{"compound": "SnPt6Ti", "space_group": "P4/mmm, tetragonal", "method": "DFT-r2SCAN", "energy above hull (E_hull) [meV atom⁻¹]": 0.0, "cohesive energy Ec [eV atom⁻¹]": 5.92, "DOS at the Fermi level [per eV per atom]": 0.30, "γ_bare [mJ/(mol K²)]": 5.68, "theoretical density [g/cm³]": 17.68, "formation energy with SOC [eV atom⁻¹]": -0.637}
{"compound": "BiAu8Ca3", "space_group": "P3m1, trigonal", "method": "DFT-r2SCAN", "energy above hull (E_hull) [meV atom⁻¹]": 69, "cohesive energy Ec [eV atom⁻¹]": 3.55, "DOS at the Fermi level [per eV per atom]": 0.31, "γ_bare [mJ/(mol K²)]": 8.9, "theoretical density [g/cm³]": 12.37, "formation energy with SOC [eV atom⁻¹]": -0.569}
{"compound": "Ti2Ni2SnSb", "space_group": "R3m", "method": "DFT-r2SCAN", "energy above hull (E_hull) [meV atom⁻¹]": 13, "cohesive energy Ec [eV atom⁻¹]": 4.66, "DOS at the Fermi level [per eV per atom]": 0.57, "γ_bare [mJ/(mol K²)]": 8.10, "theoretical density [g/cm³]": 7.31, "formation energy with SOC [eV atom⁻¹]": -0.580}
{"compound": "Gd2GePo", "space_group": "R-3m, rhombohedral", "method": "r2SCAN+rVV10", "energy above hull (E_hull) [meV atom⁻¹]": 0.0, "cohesive energy Ec [eV atom⁻¹]": 4.98, "DOS at the Fermi level [per eV per atom]": 0.09, "γ_bare [mJ/(mol K²)]": 0.88, "theoretical density [g/cm³]": 8.47, "formation energy with SOC [eV atom⁻¹]": -1.163}
{"compound": "Ti2HfSb", "space_group": "Cmcm, orthorhombic", "method": "DFT-r2SCAN", "energy above hull (E_hull) [meV atom⁻¹]": 0.0, "cohesive energy Ec [eV atom⁻¹]": 5.04, "DOS at the Fermi level [per eV per atom]": 0.42, "γ_bare [mJ/(mol K²)]": 4.00, "theoretical density [g/cm³]": 8.38, "formation energy with SOC [eV atom⁻¹]": -0.468}
{"compound": "ordered ScSn0.5Ge0.5", "space_group": "P2_1/m, monoclinic", "method": "DFT-r2SCAN", "energy above hull (E_hull) [meV atom⁻¹]": 40, "cohesive energy Ec [eV atom⁻¹]": 4.55, "DOS at the Fermi level [per eV per atom]": 0.48, "γ_bare [mJ/(mol K²)]": 2.26, "theoretical density [g/cm³]": 5.45, "formation energy with SOC [eV atom⁻¹]": -0.755}
{"compound": "VCr2Na3Te6", "space_group": "C2/m, monoclinic", "method": "r2SCAN+rVV10", "energy above hull (E_hull) [meV atom⁻¹]": 13, "cohesive energy Ec [eV atom⁻¹]": 3.32, "DOS at the Fermi level [per eV per atom]": 0.31, "γ_bare [mJ/(mol K²)]": 8.9, "theoretical density [g/cm³]": 5.28, "formation energy with SOC [eV atom⁻¹]": -0.745}
{"compound": "Hf4InC3", "space_group": "P63/mmc", "method": "DFT-r2SCAN", "energy above hull (E_hull) [meV atom⁻¹]": 0.0, "cohesive energy Ec [eV atom⁻¹]": 7.31, "DOS at the Fermi level [per eV per atom]": 0.19, "γ_bare [mJ/(mol K²)]": 3.60, "theoretical density [g/cm³]": 11.92, "formation energy with SOC [eV atom⁻¹]": -0.974}
{"compound": "Ni2As3", "space_group": "R-3c, rhombohedral", "method": "DFT-r2SCAN", "energy above hull (E_hull) [meV atom⁻¹]": 87, "cohesive energy Ec [eV atom⁻¹]": 3.78, "DOS at the Fermi level [per eV per atom]": 0.46, "γ_bare [mJ/(mol K²)]": 5.40, "theoretical density [g/cm³]": 7.24}
{"compound": "Ni5CrSb", "space_group": "P4/mmm, tetragonal", "method": "DFT-r2SCAN", "energy above hull (E_hull) [meV atom⁻¹]": 89, "cohesive energy Ec [eV atom⁻¹]": 4.17, "DOS at the Fermi level [per eV per atom]": 0.54, "γ_bare [mJ/(mol K²)]": 8.82, "theoretical density [g/cm³]": 8.59, "formation energy with SOC [eV atom⁻¹]": 0.018}
{"compound": "MnVTa2", "space_group": "P4/mmm, tetragonal", "method": "DFT-r2SCAN", "energy above hull (E_hull) [meV atom⁻¹]": 106, "cohesive energy Ec [eV atom⁻¹]": 5.99, "DOS at the Fermi level [per eV per atom]": 0.99, "γ_bare [mJ/(mol K²)]": 9.32, "theoretical density [g/cm³]": 13.02, "formation energy with SOC [eV atom⁻¹]": -0.048}
{"compound": "Nb2Rh5Al", "space_group": "Pbam", "method": "DFT-r2SCAN", "energy above hull (E_hull) [meV atom⁻¹]": 0.0, "cohesive energy Ec [eV atom⁻¹]": 6.18, "DOS at the Fermi level [per eV per atom]": 0.18, "γ_bare [mJ/(mol K²)]": 3.28, "theoretical density [g/cm³]": 10.36}
{"compound": "Mo4W5V", "space_group": "P4/mmm, tetragonal", "method": "DFT-r2SCAN", "energy above hull (E_hull) [meV atom⁻¹]": 14, "cohesive energy Ec [eV atom⁻¹]": 6.74, "DOS at the Fermi level [per eV per atom]": 0.45, "γ_bare [mJ/(mol K²)]": 10.6, "theoretical density [g/cm³]": 14.5, "formation energy with SOC [eV atom⁻¹]": -0.030}
{"compound": "MnAgTe2", "space_group": "R-3m, rhombohedral", "method": "DFT-r2SCAN", "energy above hull (E_hull) [meV atom⁻¹]": 41, "cohesive energy Ec [eV atom⁻¹]": 2.96, "DOS at the Fermi level [per eV per atom]": 0.27, "γ_bare [mJ/(mol K²)]": 2.60, "theoretical density [g/cm³]": 7.05, "formation energy with SOC [eV atom⁻¹]": -0.296}
{"compound": "Bi8Pt3Sr4", "space_group": "P-4m2, tetragonal", "method": "r2SCAN+rVV10", "energy above hull (E_hull) [meV atom⁻¹]": 82, "cohesive energy Ec [eV atom⁻¹]": 3.72, "DOS at the Fermi level [per eV per atom]": 0.53, "γ_bare [mJ/(mol K²)]": 18.8, "theoretical density [g/cm³]": 9.68, "formation energy with SOC [eV atom⁻¹]": -0.586}
{"compound": "FeNbN", "space_group": "P4/nmm", "method": "DFT-r2SCAN", "energy above hull (E_hull) [meV atom⁻¹]": 70, "cohesive energy Ec [eV atom⁻¹]": 6.12, "DOS at the Fermi level [per eV per atom]": 0.28, "γ_bare [mJ/(mol K²)]": 1.95, "theoretical density [g/cm³]": 8.09}